Calculated properties

The (1̄11) face of CuB₂S₄O₁₆ (P1̄, #2) (terminated by 2 O, with B beneath, from the bulk band edges) was studied in r2SCAN, where its surface electron affinity χ equals 6.5 eV. In₂Cu₂Co (P3m1, #156) was studied in BLYP, where its DOS within ~0.2 eV of E_F equals 0.826 states/eV per atom and its spin polarization around the Fermi energy equals -42.77 %. Within r2SCAN, half-Heusler SnPdHf is found to have a lowest zone-center optical phonon frequency (negative if imaginary) of 151.1 1/cm. Within HSE06, Sn₃NiNa₂O₈ (R3m, #160) is found to have an E (HSE06) of 81 GPa, a modulus of rigidity of 30 GPa, a K of 76 GPa and a v_l of 4.846 km s⁻¹. Within r2SCAN, Ta2W2Ru (I4/mmm) is found to have a volume per atom of 16 Å³/atom. Within r2SCAN, Ba5Pd2Bi (I4/mcm) is found to have a μ_0M of 0.014 T and a spin polarisation at the Fermi level of 5 %. Mg₂BaSb₂ (P3̄m1, #164) was studied in r2SCAN+U, where its total magnetic moment per atom equals 0.0 μB/atom. Cd₂MgSe₃ (Imm2, #44) was studied in G0W0 from r2SCAN (with r2SCAN's spin-orbit coupling added), where its calculated smallest direct gap from G0W0 with spin-orbit coupling equals 2.49 eV and its calculated G0W0+SOC direct–fundamental gap difference equals 0.00 eV. Within r2SCAN+D3, orthorhombic Ru₂Si₃ is found to have an E_form of -0.7 eV/atom. Au₇Mg (I4/mmm, #139) was studied in r2SCAN, where its unscreened intraband plasma energy equals 7.29 eV, its smallest principal Drude plasma energy ħω_p equals 6.66 eV, its plasmonic FOM (−Re ε/Im ε) at 633 nm equals 3.2, its solar absorptance of an opaque sample equals 22 %, its visible transmittance T_vis at a film thickness of 10 nm equals 54 % and its width of the hyperbolic region equals 0.00 eV. Within r2SCAN+rVV10, Hf₀.₇₈Y₀.₂₂O₁.₀₈₇N₀.₅₃₅ glass (remark: a learned potential made the glass) is found to have an isochoric specific heat capacity from harmonic phonons at 100 K of 0.120 J/g·K, an isochoric specific heat capacity from harmonic phonons at 150 K of 0.175 J/g·K, an isochoric specific heat capacity from harmonic phonons at 200 K of 0.218 J/g·K, an isochoric specific heat capacity from harmonic phonons at 250 K of 0.250 J/g·K, an isochoric specific heat capacity from harmonic phonons at 300 K of 0.273 J/g·K and an isochoric specific heat capacity from harmonic phonons at 400 K of 0.303 J/g·K. Within r2SCAN, SrZnPuO5 (C2/c) is found to have a volume per atom of 15 Å³/atom.